Computed values

trigonal CeNa2P2 (space group P-3m1)
functional: r2SCAN
conduction-band effective mass: 40.00 m_0

HfIn2SiTe (space group P4/nmm)
functional: r²SCAN+rVV10
heat of formation: -0.45 eV atom⁻¹